Computed values

crystal  symmetry  case  theory  result
YNaOS  R-3m  -  PBEsol  compression modulus 64 GPa
TlPbI₂Br  Pmmm  1 GPa  PBEsol  mean atomic volume 38.7 Å^3/atom
AlVO₄  P1̄  -  HSE06  theoretical bandgap 4.72 eV
Ba₃Ta₂VO₉  P3̄m1  -  r²SCAN+U  net magnetic moment μ 0.00 μB per atom
CrB-type ScSi  Cmcm  Si 2p3/2 core level  HSE06  Fermi-level-referenced binding energy (BE) 98.79 eV
NbSeI₃  C2/c  -  r²SCAN+rVV10  bulk/shear modulus ratio 2.17; longitudinal wave velocity 2.31 km s⁻¹; shear wave velocity 1.23 km s⁻¹; average sound velocity 1.38 km s⁻¹; Debye temperature θD 127 K; κ_min 0.25 W m⁻¹ K⁻¹
SrPdGe₂  Cmcm  -  r2SCAN  number of electrons in occupied 4d states per Pd atom 9.3; normalized first moment of the occupied Pd 4d projected density of states about EF -3.61 eV; number of electrons in occupied 4s states per Ge atom 1.5; normalized first moment of the occupied Ge 4s projected density of states about EF -8.53 eV; number of electrons in occupied 4p states per Ge atom 3.0; normalized first moment of the occupied Ge 4p projected density of states about EF -2.80 eV
ScRhSi₂  Pnma  -  r2SCAN  mean Bader effective charge QB of Sc 1.56 e; mean Bader effective charge QB of Rh -1.26 e; mean Bader effective charge QB of Si -0.15 e
Cs₂Sb  Pnma  after r2SCAN+rVV10 structural relaxation  HISS  theoretical bandgap 1.01 eV
LaRhPdGa₂  I4̄m2  -  r2SCAN  ħω_p (intraband, unscreened) 4.54 eV; lowest unscreened intraband plasma energy over electric-field directions 3.66 eV; energy of the lowest plasmon mode 12.65 eV; plasmonic quality factor −ε1/ε2 at 633 nm 0.32; solar-weighted absorptance of an optically thick sample 39 %; luminous transmittance T_lum for a 10 nm thin film 31 %
TbSnGe  Cmcm  neutral Ge vacancy, Ge-rich  r2SCAN  formation energy before relaxation 1.94 eV
ordered TiGe₁.₅Si₀.₅  Pmma  -  r2SCAN  electrical resistivity along the a axis at room temperature 17 micro-ohm cm; ρb(300 K) 19 micro-ohm cm; electrical resistivity along the c axis at room temperature 60 micro-ohm cm